Computed values

According to r2SCAN+rVV10, NaGa(NH2)4 (P21/c) has an EFG tensor eigenvalue Vzz for Na of -1.19 ×10²¹ V/m², a ηQ(Na) of 1, a size of the Na NMR quadrupolar coupling CQ of 2.98 MHz, a highest ν_NQR(Na) of 1.72 MHz, an EFG tensor eigenvalue Vzz for Ga of 2.11 ×10²¹ V/m² and a ηQ(Ga) of 0.45. At the r2SCAN meta-GGA level, hexagonal Ge1 Si2 Ti6 (P6̄2m, no. 189) shows an EFG tensor eigenvalue Vzz for Ge of -3.54 ×10²¹ V/m², a ηQ(Ge) of 0.00, a size of the Ge NMR quadrupolar coupling CQ of 16.8 MHz, a highest ν_NQR(Ge) of 2.79 MHz, an EFG tensor eigenvalue Vzz for Si of 3.36 ×10²¹ V/m² and a ηQ(Si) of 0.00. According to r2SCAN+rVV10, orthorhombic intermetallic CsRb₂InBi₂ (Ibam, no. 72) has an EFG tensor eigenvalue Vzz for Cs of -12.7 ×10²¹ V/m², a ηQ(Cs) of 0.12, a size of the Cs NMR quadrupolar coupling CQ of 1.05 MHz, a highest ν_NQR(Cs) of 0.225 MHz, an EFG tensor eigenvalue Vzz for Rb of -4.97 ×10²¹ V/m² and a ηQ(Rb) of 0.51. According to r2SCAN meta-GGA, rhombohedral intermetallic La₂Co₃Ni (R3̄m, no. 166) has an EFG tensor eigenvalue Vzz for La of -5.63 ×10²¹ V/m², a ηQ(La) of 0.00, a size of the La NMR quadrupolar coupling CQ of 28.0 MHz, a highest ν_NQR(La) of 6.01 MHz, an EFG tensor eigenvalue Vzz for Co of -1.95 ×10²¹ V/m² and a ηQ(Co) of 0.82. According to r2SCAN meta-GGA, orthorhombic intermetallic CaAuGa₃ (Cmcm, no. 63) has an EFG tensor eigenvalue Vzz for Ca of 1.93 ×10²¹ V/m², a ηQ(Ca) of 0.01, a size of the Ca NMR quadrupolar coupling CQ of 1.90 MHz and a highest ν_NQR(Ca) of 0.407 MHz. According to r2SCAN+U+rVV10, β-K2SO4-type rubidium tetrachlorocobaltate has an EFG tensor eigenvalue Vzz for Co of -0.92 ×10²¹ V/m², a ηQ(Co) of 0.95, a size of the Co NMR quadrupolar coupling CQ of 9.32 MHz and a highest ν_NQR(Co) of 1.80 MHz. At the r2SCAN meta-GGA level, monoclinic Pt1 S1 Sc4 Se2 (P2/m, no. 10) shows an EFG tensor eigenvalue Vzz for S of -1.01 ×10²¹ V/m², a ηQ(S) of 0.55, a size of the S NMR quadrupolar coupling CQ of 1.69 MHz and a highest ν_NQR(S) of 0.888 MHz. At the r2SCAN meta-GGA level, monoclinic LiAgF₂ (lithium silver fluoride) (C2/m, no. 12) shows an EFG tensor eigenvalue Vzz for F of 7.86 ×10²¹ V/m² and a ηQ(F) of 0.06. According to r2SCAN meta-GGA, tetragonal ScTi₂AlC (scandium titanium aluminum carbide) (P4/mmm, no. 123) has an EFG tensor eigenvalue Vzz for C of 0.61 ×10²¹ V/m² and a ηQ(C) of 0.00. According to r2SCAN+rVV10, rhombohedral FrK₂Cu₃As₂ (francium potassium copper arsenide) (R3̄m, no. 166) has an EFG tensor eigenvalue Vzz for Fr of -12.6 ×10²¹ V/m², a ηQ(Fr) of 0.00, an EFG tensor eigenvalue Vzz for K of 1.31 ×10²¹ V/m², a ηQ(K) of 0.00, a size of the K NMR quadrupolar coupling CQ of 1.90 MHz and a highest ν_NQR(K) of 0.952 MHz. At the r2SCAN meta-GGA level, La4InAl (C2/m) shows an EFG tensor eigenvalue Vzz for In of 12.7 ×10²¹ V/m², a size of the In NMR quadrupolar coupling CQ of 238 MHz, a highest ν_NQR(In) of 39.6 MHz, an EFG tensor eigenvalue Vzz for Al of 2.01 ×10²¹ V/m² and a ηQ(Al) of 0.33. According to r2SCAN meta-GGA, trigonal SrMgCu₂Ge₂ (strontium magnesium copper germanide) (P3̄m1, no. 164) has an EFG tensor eigenvalue Vzz for Sr of -1.28 ×10²¹ V/m², a ηQ(Sr) of 0.00, a size of the Sr NMR quadrupolar coupling CQ of 9.43 MHz, a highest ν_NQR(Sr) of 1.57 MHz, an EFG tensor eigenvalue Vzz for Mg of 0.49 ×10²¹ V/m² and a ηQ(Mg) of 0.00. According to r2SCAN+rVV10, monoclinic C₆H₆ClNO₂ (P2₁/m, no. 11) has an EFG tensor eigenvalue Vzz for N of 1.89 ×10²¹ V/m², a ηQ(N) of 0.06, a size of the N NMR quadrupolar coupling CQ of 0.934 MHz, a highest ν_NQR(N) of 0.714 MHz, an EFG tensor eigenvalue Vzz for Cl of 4.50 ×10²¹ V/m² and a ηQ(Cl) of 0.74. At the r2SCAN meta-GGA level, orthorhombic intermetallic PtCu₅Ga₂ (Pbam, no. 55) shows an EFG tensor eigenvalue Vzz for Ga of 3.30 ×10²¹ V/m², a ηQ(Ga) of 0.44, a size of the Ga NMR quadrupolar coupling CQ of 13.6 MHz and a highest ν_NQR(Ga) of 7.03 MHz. According to r2SCAN meta-GGA, rhombohedral ordered Ag₃Ga₀.₅Al₀.₅ (R3̄, no. 148) has an EFG tensor eigenvalue Vzz for Ag of 3.61 ×10²¹ V/m², a ηQ(Ag) of 0.73, an EFG tensor eigenvalue Vzz for Ga of 8.07 ×10²¹ V/m², a ηQ(Ga) of 0.00, a size of the Ga NMR quadrupolar coupling CQ of 33.4 MHz and a highest ν_NQR(Ga) of 16.7 MHz. At the r2SCAN+rVV10 level, Y6CrSb2 (P-62m) shows an EFG tensor eigenvalue Vzz for Cr of 3.29 ×10²¹ V/m², a ηQ(Cr) of 0.00, a size of the Cr NMR quadrupolar coupling CQ of 11.9 MHz, a highest ν_NQR(Cr) of 5.97 MHz and an EFG tensor eigenvalue Vzz for Sb of -0.02 ×10²¹ V/m².